Calculated properties

When BeAl2SiN4 (Pc) is calculated with diffusion Monte Carlo on cohesion (with LDA's fixed nodes, against r²SCAN), the DMC correction to E_coh is -0.01 eV per atom.

We ran diffusion Monte Carlo on cohesion (with LDA's fixed nodes, against r²SCAN) on Be3Al2C3 (R-3m) and found that its DMC correction to E_coh is -0.17 eV per atom.